Computed values

We ran DFT-HSE06 on AlSCl [P3m1] and found that its calculated least direct gap is 5.07 eV.